Calculations on Ba₃Au₃Ga₂ (No. 63) with r2SCAN yield an Im ε_inter at ħω = 3 eV of 8.3 and an Im ε_inter at ħω = 5 eV of 6.4.

Calculations on HfIrSn (No. 189) with r2SCAN yield an Im ε_inter at ħω = 3 eV of 20 and an Im ε_inter at ħω = 5 eV of 15.

Calculations on Y2IrPd (P4/mmm) with r2SCAN yield an Im ε_inter at ħω = 0.5 eV of 38, an Im ε_inter at ħω = 0.75 eV of 22, an Im ε_inter at ħω = 1 eV of 25, an Im ε_inter at ħω = 1.25 eV of 21, an Im ε_inter at ħω = 1.5 eV of 15 and an Im ε_inter at ħω = 2 eV of 9.0.

With r2SCAN, we obtain for CaBi2TaO8 (Cmmm) an Im ε_inter at ħω = 3 eV of 3.7 and an Im ε_inter at ħω = 5 eV of 2.1.

With r2SCAN, we obtain for TbMgNi (No. 63) an Im ε_inter at ħω = 0.5 eV of 50, an Im ε_inter at ħω = 0.75 eV of 32, an Im ε_inter at ħω = 1 eV of 33, an Im ε_inter at ħω = 1.25 eV of 35, an Im ε_inter at ħω = 1.5 eV of 32 and an Im ε_inter at ħω = 2 eV of 20.

Calculations on Np2MnIr3 (R-3m) with r2SCAN yield an Im ε_inter at ħω = 3 eV of 19 and an Im ε_inter at ħω = 5 eV of 10.

With r2SCAN, we obtain for ordered Ba₀.₅Ca₀.₅Pt₄B (No. 191) an Im ε_inter at ħω = 0.5 eV of 36, an Im ε_inter at ħω = 0.75 eV of 35, an Im ε_inter at ħω = 1 eV of 34, an Im ε_inter at ħω = 1.25 eV of 32, an Im ε_inter at ħω = 1.5 eV of 33 and an Im ε_inter at ħω = 2 eV of 21.

With r2SCAN, we obtain for Ba₂Ca₃Al₃Ge₄ (No. 189) an Im ε_inter at ħω = 0.5 eV of 12, an Im ε_inter at ħω = 0.75 eV of 2.6, an Im ε_inter at ħω = 1 eV of 4.6, an Im ε_inter at ħω = 1.25 eV of 7.5, an Im ε_inter at ħω = 1.5 eV of 12 and an Im ε_inter at ħω = 2 eV of 10.

With r2SCAN, we obtain for ordered Sr₂.₅Ca₀.₅Ag (No. 71) an Im ε_inter at ħω = 0.5 eV of 64, an Im ε_inter at ħω = 0.75 eV of 44, an Im ε_inter at ħω = 1 eV of 28, an Im ε_inter at ħω = 1.25 eV of 17, an Im ε_inter at ħω = 1.5 eV of 10 and an Im ε_inter at ħω = 2 eV of 5.8.

With r2SCAN, we obtain for La2ScInO (P4/mmm) an Im ε_inter at ħω = 0.5 eV of 24, an Im ε_inter at ħω = 0.75 eV of 39, an Im ε_inter at ħω = 1 eV of 36, an Im ε_inter at ħω = 1.25 eV of 32, an Im ε_inter at ħω = 1.5 eV of 24 and an Im ε_inter at ħω = 2 eV of 17.

With r2SCAN, we obtain for ZrAsP (No. 62) an Im ε_inter at ħω = 0.5 eV of 31, an Im ε_inter at ħω = 0.75 eV of 31, an Im ε_inter at ħω = 1 eV of 27, an Im ε_inter at ħω = 1.25 eV of 20, an Im ε_inter at ħω = 1.5 eV of 20 and an Im ε_inter at ħω = 2 eV of 18.

With r2SCAN, we obtain for Ba₂Au₄In₂Al (No. 139) an Im ε_inter at ħω = 3 eV of 8.7 and an Im ε_inter at ħω = 5 eV of 4.9.

Calculations on Sc₄RuCu (No. 123) with r2SCAN yield an Im ε_inter at ħω = 3 eV of 10 and an Im ε_inter at ħω = 5 eV of 7.9.

With r²SCAN+rVV10, we obtain for 1T-TiTe2 (P-3m1) an Im ε_inter at ħω = 3 eV of 13 and an Im ε_inter at ħω = 5 eV of 6.0.

Calculations on Np₂AsN₂ (No. 164) with r2SCAN yield an Im ε_inter at ħω = 3 eV of 9.2 and an Im ε_inter at ħω = 5 eV of 6.5.

Calculations on TiSbS₄ (No. 10) with r²SCAN+rVV10 yield an Im ε_inter at ħω = 3 eV of 4.6 and an Im ε_inter at ħω = 5 eV of 11.

Calculations on ordered CaGa₁.₅Al₂.₅ (No. 115) with r2SCAN yield an Im ε_inter at ħω = 3 eV of 25 and an Im ε_inter at ħω = 5 eV of 4.6.

Calculations on MgZrZn₂ (No. 123) with r2SCAN yield an Im ε_inter at ħω = 3 eV of 21 and an Im ε_inter at ħω = 5 eV of 5.6.

Calculations on SrAu₉Sn₂ (No. 166) with r2SCAN yield an Im ε_inter at ħω = 0.5 eV of 120, an Im ε_inter at ħω = 0.75 eV of 66, an Im ε_inter at ħω = 1 eV of 42, an Im ε_inter at ħω = 1.25 eV of 30, an Im ε_inter at ħω = 1.5 eV of 26 and an Im ε_inter at ħω = 2 eV of 14.

Calculations on MgGa₂Sn (No. 123) with r2SCAN yield an Im ε_inter at ħω = 3 eV of 8.8 and an Im ε_inter at ħω = 5 eV of 1.9.

Calculations on HfZrAs2S2 (Imm2) with r2SCAN yield an Im ε_inter at ħω = 0.5 eV of 14, an Im ε_inter at ħω = 0.75 eV of 10, an Im ε_inter at ħω = 1 eV of 9.1, an Im ε_inter at ħω = 1.25 eV of 7.9, an Im ε_inter at ħω = 1.5 eV of 8.2 and an Im ε_inter at ħω = 2 eV of 20.

With r2SCAN, we obtain for YPdPtAl (No. 187) an Im ε_inter at ħω = 0.5 eV of 97, an Im ε_inter at ħω = 0.75 eV of 52, an Im ε_inter at ħω = 1 eV of 31, an Im ε_inter at ħω = 1.25 eV of 19, an Im ε_inter at ħω = 1.5 eV of 14 and an Im ε_inter at ħω = 2 eV of 8.0.

With r2SCAN, we obtain for Pd₄SiP (No. 62) an Im ε_inter at ħω = 0.5 eV of 63, an Im ε_inter at ħω = 0.75 eV of 41, an Im ε_inter at ħω = 1 eV of 31, an Im ε_inter at ħω = 1.25 eV of 29, an Im ε_inter at ħω = 1.5 eV of 25 and an Im ε_inter at ħω = 2 eV of 19.

Calculations on Sc₃NbPt₁₂ (No. 123) with r2SCAN yield an Im ε_inter at ħω = 0.5 eV of 25, an Im ε_inter at ħω = 0.75 eV of 26, an Im ε_inter at ħω = 1 eV of 28, an Im ε_inter at ħω = 1.25 eV of 29, an Im ε_inter at ħω = 1.5 eV of 29 and an Im ε_inter at ħω = 2 eV of 36.